Simulation summary

MnNi5Zn4 [P4/mmm, No. 123] was studied in r2SCAN meta-GGA, where its unit cell volume (10 atoms) equals 117.3 Å³.
ordered W0.75Mo0.25Se2 [Imm2, No. 44] was studied in PBE+D3(BJ), where its unit cell volume equals 476.1 Å³ and its number of atoms in the cell equals 24.
coloradoite (mercuric telluride) was studied in r2SCAN meta-GGA, where its unit cell volume equals 283.9 Å³ and its number of atoms in the cell equals 8.
ordered Ba0.5Sr0.25Ca0.25 [F-43m, No. 216] was studied in r2SCAN meta-GGA, where its unit cell volume (16 atoms) equals 898.8 Å³.
HfVS3Se [P3m1, No. 156] was studied in rev-vdW-DF2, where its unit cell volume equals 121.0 Å³ and its number of atoms in the cell equals 6.
PdPtSn2S8 [P-1, No. 2] was studied in SevenNet-l3i5+D3(BJ) (machine-learned potential), where its unit cell volume equals 242.9 Å³ and its number of atoms in the cell equals 12.
ScTaNb [P3m1, No. 156] was studied in MACE-MPA-0 (machine-learned potential), where its unit cell volume equals 58.18 Å³ and its number of formula units Z equals 1.
ordered Sn2.5Ge0.5N4 [Pm, No. 6] was studied in DFT (PBEsol), where its unit cell volume (14 atoms) equals 218.8 Å³ and its volume per atom equals 15.63 Å³.
Within r2SCAN+U, PbCdNiO4 [Imma, No. 74] is found to have a unit cell volume (Z = 4) of 371.8 Å³.
Nb5Ag [P2/m, No. 10] was studied in PET-MAD-S 1.6 (machine-learned potential), where its unit cell volume equals 107.5 Å³, its number of formula units Z equals 1 and its volume per atom equals 17.91 Å³.
Cu2Al3 [I4/mmm] was studied in DFT (PBEsol), where its unit cell volume (10 atoms) equals 137.9 Å³.
Cd6Ti6O17(TeO3) [P1] was studied in r2SCAN meta-GGA, where its unit cell volume equals 394.7 Å³ and its number of formula units Z equals 1.
Within r2SCAN meta-GGA, AgScS2 [P-3m1, No. 164] is found to have a unit cell volume of 77.12 Å³ and a number of formula units Z of 1.
CsCrP2Se7 [C2, No. 5] was studied in r2SCAN+rVV10, where its unit cell volume (Z = 2) equals 628.3 Å³.
V2H [C222] was studied in r2SCAN meta-GGA, where its unit cell volume (Z = 2) equals 58.32 Å³.
Within r2SCAN meta-GGA, CeSm4N5 [I4/m, No. 87] is found to have a unit cell volume of 320.4 Å³ and a number of atoms in the cell of 20.